Within r²SCAN+rVV10, La4Be5B11O27F (space group P1, #1) is found to have a bulk modulus B_0 of 173 GPa.
Within r2SCAN, Hf8C3P2N3 (space group P-3m1, #164) is found to have a reflectance dip wavelength of 720 nm and a R at the reflectance dip of 57 %.
A neutral vacancy on the As sublattice (VAs) in CuPt-ordered GaAlAs2 (site 3a at 0 0 0.62, As-rich) was studied in r2SCAN, where its defect formation enthalpy ΔH_f equals 4.1 eV.
Within HSE06, Fr2TlGaCl6 (space group Fm-3m, #225) is found to have a theoretical minimum direct band gap of 4.02 eV, a theoretical E_g (with SOC) of 3.20 eV and a theoretical smallest direct gap including spin–orbit coupling (SOC) of 3.92 eV.
Within LDA, Ru substituting for Rh in MnRhP (space group P31m) (1 in 9) (remark: doubtful: it includes the strain energy of another functional's geometry) is found to have a substitution energy of 0.5 eV.
Cu2Mo(NH3)4(CN)8 (space group Fdd2) was studied in r²SCAN+rVV10, where its μ_0M equals 0.057 T.
Within r2SCAN, Sc4Ru5Al (space group P4/mmm) is found to have a R(450 nm) of 42 %, a R(550 nm) of 37 %, a R(633 nm) of 40 % and a R(650 nm) of 43 %.
Within phonons alone in r²SCAN, at 300 K, Ti3VC3N (space group R3m) (spin-orbit: if heavy) is found to have an electron-phonon resistivity ρ_e-ph at room temperature of 34.13 μΩ cm and a r2SCAN electron mean free path at room temperature, including any spin-orbit correction of 4.3 nm.